ZrMoSe2Te2 (space group P2/m)
functional: r²SCAN+rVV10
unit-cell volume (Z = 1): 154.3 Å³

As1 Na1 Sn1 (space group P6₃mc)
functional: r2SCAN meta-GGA
unit-cell volume (6 atoms): 164.2 Å³